| Compound | Symmetry | Case | Method | Electronic specific heat coefficient Cel/T [mJ/(mol K²)] | expt. |
|---|---|---|---|---|---|
| CoCu8 | I4/mmm | on the lattice of CoNi8 | PBEsol+DMFT | 25.515 | - |
| ZrCoGe2 | P4/nmm | - | PBEsol+DMFT | 6.084 | - |
| SrNi2Si2N | I4/mmm | - | PBEsol+DMFT | 6.030 | - |
| Hf3Mo2C3N2 | I4/mmm | - | PBEsol+DMFT | 10.42 | - |
| Hf2ZrTa3Fe6 | Cmmm | - | PBEsol+DMFT | 71.68 | - |
| WCoNi2 | I4/mmm | - | PBEsol+DMFT | 7.460 | - |
| TaRuVN3 | P3 | - | PBEsol+DMFT | 6.888 | - |
| RhNi4 | I4/mmm | +1% biaxial strain in the (001) plane | PBEsol+DMFT | 56.55 | - |
| Hf3V2CN4 | P3m1 | - | PBEsol+DMFT | 22.90 | - |
| TiNiCo6 | I4/mmm | - | PBEsol+DMFT | 76.352 | - |
| WRh | Amm2 | - | PBEsol+DMFT | 5.090 | - |
| 211 MAX phase Nb2AlC | - | +1.2% uniaxial strain along [11-20] | PBEsol+DMFT | 4.504 | unstrained Nb2AlC (MAX phase, P63/mmc): Sommerfeld coefficient = 6 mJ/(mol K²) (low-temperature heat capacity) |
| Fe2Se3 | R-3c | - | PBEsol+DMFT | 9.530 | - |
| V6C3P | R3 | - | PBEsol+DMFT | 27.06 | - |
| HfZr5FeNi | Fmm2 | - | PBEsol+DMFT | 26.440 | - |
| Nb2AuC | Cmcm | - | PBEsol+DMFT | 5.652 | - |